## K2TiTeO6 in R3
r2SCAN meta-GGA results
electron effective mass in the ab plane: 0.70 m0

## ordered Sr$_{0.5}$Ca$_{0.5}$Pt in #187
r2SCAN meta-GGA results
EFG V$_{zz}$ (Sr): 6.38 ×10²¹ V/m²
EFG asymmetry parameter η at the Sr site: 0.00
magnitude of the Sr quadrupole coupling constant: 47.1 MHz
max. NQR freq. (Sr): 7.85 MHz
EFG V$_{zz}$ (Ca): 2.69 ×10²¹ V/m²
EFG asymmetry parameter η at the Ca site: 0.00